Calculated properties

## trigonal SrCdCu2As2 [P-3m1]
DFT-r2SCAN results
lowest optical-branch frequency at the BZ center (negative for an imaginary mode): 65.48 cm^-1

## rhombohedral Mg3ZnS4 [R-3m]
DFT-r2SCAN results
lowest optical-branch frequency at the BZ center (negative for an imaginary mode): 78.88 cm^-1